Computed values

Li6OS2 (space group Fm-3m) by DFT-PBE -> density 1.69 g/cm³, energy above competing phases 183 meV/atom, cohesive energy 3.43 eV/atom
MgMnAl2O6 (space group R3) by r²SCAN+U -> density 4.23 g/cm³, energy above competing phases 40 meV/atom
Ge4P3H7 (space group P1) by DFT-r2SCAN -> density 2.62 g/cm³, energy above competing phases 45 meV/atom, cohesive energy 2.98 eV/atom
Sc2CuAu (space group P4/mmm) by DFT-r2SCAN -> density 7.936 g/cm³, mean distance to the nearest neighbour 2.877 Å, mean distance from Au to its 8 nearest neighbours 2.877 Å, mean distance from Cu to its 8 nearest neighbours 2.877 Å
LiCaSb (space group Pnma) by r²SCAN+rVV10 -> density 3.85 g/cm³, energy above competing phases -99 meV/atom, cohesive energy 3.32 eV/atom
Cs2SnTeS2 (space group C2/m) by r²SCAN+rVV10 -> density 3.91 g/cm³, energy above competing phases 19 meV/atom, cohesive energy 3.33 eV/atom
thallium(I) telluride (Tl2Te) (space group Fm-3m) by DFT-HSE06 -> density 7.24 g/cm³, energy above competing phases 60 meV/atom
Sr2ZnAs2 (space group Pmmn) by DFT-PBE -> density 4.70 g/cm³, energy above competing phases 8 meV/atom, cohesive energy 3.02 eV/atom
Heusler Co2TiAl (space group Fm-3m) by DFT-r2SCAN -> density 6.49 g/cm³, energy above competing phases -85 meV/atom, cohesive energy 5.04 eV/atom, states at Fermi level 0.25 per eV per atom
rock-salt ThN (space group Fm-3m) by DFT-r2SCAN -> density 11.83 g/cm³, energy above competing phases -94 meV/atom, cohesive energy 7.09 eV/atom, states at Fermi level 0.51 per eV per atom [experimental value: density 11.9 g/cm³, cohesive energy 1426 kJ/mol (heats of formation)]
LuAu2Al (space group Fm-3m) by DFT-r2SCAN -> density 13.19 g/cm³, energy above competing phases 62 meV/atom, states at Fermi level 0.40 per eV per atom
HgTaS2 (space group P6_3/mmc) by DFT-r2SCAN -> density 8.19 g/cm³, energy above competing phases 33 meV/atom, cohesive energy 4.47 eV/atom, states at Fermi level 0.54 per eV per atom
LiScSi (space group P-62m) by DFT-PBE -> density 2.60 g/cm³, energy above competing phases -12 meV/atom, cohesive energy 4.00 eV/atom, states at Fermi level 0.12 per eV per atom
Ni2VGa (space group Fm-3m) by DFT-r2SCAN -> density 8.36 g/cm³, energy above competing phases 14 meV/atom, cohesive energy 4.51 eV/atom, states at Fermi level 0.71 per eV per atom
Ta2VPN (space group Cmcm) by DFT-r2SCAN -> density 11.78 g/cm³, cohesive energy 6.72 eV/atom, states at Fermi level 0.576 per eV per atom
CsCuHfTe2Se (space group Cmcm) by DFT-r2SCAN -> density 6.49 g/cm³, cohesive energy 4.05 eV/atom